compound & symmetry & method & energy width ΔE of the hyperbolic window [eV] & average imaginary part of the interband relative permittivity (800–2500 nm) \\
\hline
ZrNb2Ru intermetallic & No. 71 & r²SCAN & 0.00 & 34 \\
YNi4B (yttrium nickel boride) & No. 191 & r²SCAN & 0.00 & 46 \\
Zr2Ni7 intermetallic & No. 12 & r²SCAN & 0.00 & 53 \\
Sr5Ir2Zn5 intermetallic & No. 12 & r²SCAN & 0.00 & 32 \\
Y2Se5 (yttrium selenide) & No. 63 & r2SCAN+rVV10 & 2.27 & 6.3 \\
GeBSe4 & No. 88 & r2SCAN+rVV10 & 0.77 & 0.89 \\
Sr2Rh4PdSn3 & P-4m2 & r²SCAN & 0.00 & 40 \\
Ba2Ni5Ge4 (barium nickel germanide) & No. 12 & r²SCAN & 0.00 & 25 \\